Computed values

Mn₂IrO₆ (P2₁/c, monoclinic) | r2SCAN+U | total spin moment 5.00 μB/formula unit
CuFeO(PO₄) (Pnma, orthorhombic) | r2SCAN+U | total magnetic moment 0.00 μB/formula unit
BiMg₁₆Si₇O₃₁F (R3m, rhombohedral) | r2SCAN0 | net moment 0.00 μB/formula unit
LuMo₂FeO₈ (P1, triclinic) | r²SCAN (remark: another spin order may be lower) | net magnetisation 4.39 μB per formula unit
BaLaHfTaO₄N₂ (Cmc2₁, orthorhombic) | r2SCAN+rVV10 | total spin moment per formula unit 0.00 μB
CaCu₂SiS₄ (I4̄2m, tetragonal) | r2SCAN+rVV10 | total magnetic moment per formula unit 0.00 μ_B
Pt₂Nb₁₄N₁₃ (R3̄m, rhombohedral) | r²SCAN | total spin moment 0.00 μB per formula unit
ZnTaN2 (P3m1) | r²SCAN | total magnetic moment 0.00 μB/formula unit
Ti₂B₂N (R3̄m, rhombohedral) | r²SCAN | magnetic moment per formula unit 0.00 μB
α-Sr₂Cu(BO₃)₂ | r2SCAN+U (remark: the magnetic order is undecided) | magnetic moment per formula unit 1.00 μB
Si₃P₄ (I4̄2m, tetragonal) | r²SCAN | magnetic moment 0.00 μB per formula unit
BaC₃P₃O₉NH₁₀ (P1̄, triclinic) | r²SCAN | total spin moment per formula unit 0.00 μB
CdZrO₃ (R3̄, rhombohedral) | r2SCAN+rVV10 | net magnetic moment 0.00 μB per formula unit
La₂ScMg (P4mm, tetragonal) | r²SCAN | magnetic moment per formula unit 0.00 μB
PrMo2Si2C (P4/mmm) | r²SCAN (remark: 4f moments left out) | magnetic moment 0.00 μB per formula unit
Fe₂Ga₉ (I4/mmm, tetragonal) | GGA-PBE | total magnetic moment per formula unit 0.00 μ_B
Dy₆Mn₂₃ (Fm3̄m, cubic) | r²SCAN (remark: 4f moments left out) | net magnetisation 34.89 μB per formula unit
ScTiSb (P4/nmm) | r²SCAN | magnetic moment 0.00 μB/formula unit
TaMnGe (P6̄2m, hexagonal) | r²SCAN | total spin moment 2.97 μB/formula unit
LuCuS₂ (P2₁/c, monoclinic) | GGA-PBE | total magnetic moment per formula unit 0.00 μB
CuZrF₆ (P2/c, monoclinic) | HSE (remark: another spin order may be lower) | magnetic moment 1.00 μB/formula unit
MnMg₂S₃ (I4̄m2, tetragonal) | GGA-PBE | magnetic moment 0.00 μB/formula unit
Na₅PdSb₂ (R3̄m, rhombohedral) | r²SCAN | magnetic moment 0.00 μB/formula unit
CaSO₄·2H₂O (C2/c, monoclinic) | r2SCAN+D3 | total spin moment per formula unit 0.00 μB